DFT results

Mg3RhSn (space group Cmcm, #63); DFT-r2SCAN; Rh 4d partial density of states at the Fermi level per eV per Rh atom 0.54; Sn 5s partial density of states at the Fermi level per eV per Sn atom 0.050; Sn 5p partial density of states at the Fermi level per eV per Sn atom 0.71
Ca5Si4 (space group C2/m, #12); DFT-r2SCAN; Ca 3d partial density of states at the Fermi level per eV per Ca atom 0.36; Si 3p partial density of states at the Fermi level per eV per Si atom 0.17
Sc8CuC4 (space group I4/m, #87); DFT-r2SCAN; Sc 3d partial density of states at the Fermi level per eV per Sc atom 0.66; Cu 3d partial density of states at the Fermi level per eV per Cu atom 0.070; C 2p partial density of states at the Fermi level per eV per C atom 0.047
BaMgIr (space group P4/nmm, #129); DFT-r2SCAN; Ba 5d partial density of states at the Fermi level per eV per Ba atom 0.53; Ir 5d partial density of states at the Fermi level per eV per Ir atom 0.39
YAu2Zn3 (space group P6/mmm, #191); DFT-r2SCAN; Y 4d partial density of states at the Fermi level per eV per Y atom 1.11; Au 5d partial density of states at the Fermi level per eV per Au atom 0.072; Zn 3d partial density of states at the Fermi level per eV per Zn atom 0.007
HfTi5Fe4 (space group P4/mmm, #123); DFT-r2SCAN; Hf 5d partial density of states at the Fermi level per eV per Hf atom 0.92; Ti 3d partial density of states at the Fermi level per eV per Ti atom 0.55; Fe 3d partial density of states at the Fermi level per eV per Fe atom 0.21
LaAu5In (space group I-4m2, #119); DFT-r2SCAN; La 5d partial density of states at the Fermi level per eV per La atom 0.95; La 4f partial density of states at the Fermi level per eV per La atom 0.15; Au 5d partial density of states at the Fermi level per eV per Au atom 0.076; In 5s partial density of states at the Fermi level per eV per In atom 0.081; In 5p partial density of states at the Fermi level per eV per In atom 0.40
BaPt2In2 (space group I4/mmm); DFT-r2SCAN; Ba 5d partial density of states at the Fermi level per eV per Ba atom 0.33; Pt 5d partial density of states at the Fermi level per eV per Pt atom 0.25; In 5s partial density of states at the Fermi level per eV per In atom 0.10; In 5p partial density of states at the Fermi level per eV per In atom 0.33
Ba2Pd5Sn3 (space group Ibam, #72); DFT-r2SCAN; Ba 5d partial density of states at the Fermi level per eV per Ba atom 0.47; Pd 4d partial density of states at the Fermi level per eV per Pd atom 0.23; Sn 5s partial density of states at the Fermi level per eV per Sn atom 0.040; Sn 5p partial density of states at the Fermi level per eV per Sn atom 0.72
Sc2Zr2N3 (space group C2/m); DFT-r2SCAN; Sc 3d partial density of states at the Fermi level per eV per Sc atom 0.34; Zr 4d partial density of states at the Fermi level per eV per Zr atom 0.67; N 2p partial density of states at the Fermi level per eV per N atom 0.066
BaPd4Al8 (space group I4/mmm, #139); DFT-r2SCAN; Ba 5d partial density of states at the Fermi level per eV per Ba atom 0.41; Pd 4d partial density of states at the Fermi level per eV per Pd atom 0.17; Al 3p partial density of states at the Fermi level per eV per Al atom 0.21
Zr3Au4Zn4 (space group Immm, #71); DFT-r2SCAN; Zr 4d partial density of states at the Fermi level per eV per Zr atom 1.03; Au 5d partial density of states at the Fermi level per eV per Au atom 0.074; Zn 3d partial density of states at the Fermi level per eV per Zn atom 0.008
In2SnBi3 (space group P21/m, #11); r2SCAN+rVV10; In 5s partial density of states at the Fermi level per eV per In atom 0.12; In 5p partial density of states at the Fermi level per eV per In atom 0.26; Sn 5s partial density of states at the Fermi level per eV per Sn atom 0.067; Sn 5p partial density of states at the Fermi level per eV per Sn atom 0.40; Bi 6s partial density of states at the Fermi level per eV per Bi atom 0.041; Bi 6p partial density of states at the Fermi level per eV per Bi atom 0.48
Sc4CoPd3 (space group P4/mmm, #123); DFT-r2SCAN; Sc 3d partial density of states at the Fermi level per eV per Sc atom 0.51; Co 3d partial density of states at the Fermi level per eV per Co atom 0.22; Pd 4d partial density of states at the Fermi level per eV per Pd atom 0.17
HfTa5Mn6 (space group Cmmm, #65); DFT-r2SCAN; Hf 5d partial density of states at the Fermi level per eV per Hf atom 0.13; Ta 5d partial density of states at the Fermi level per eV per Ta atom 0.13; Mn 3d partial density of states at the Fermi level per eV per Mn atom 0.46
SrSn3 (space group R-3m, #166); DFT-r2SCAN; Sr 4d partial density of states at the Fermi level per eV per Sr atom 0.30; Sn 5s partial density of states at the Fermi level per eV per Sn atom 0.055; Sn 5p partial density of states at the Fermi level per eV per Sn atom 0.37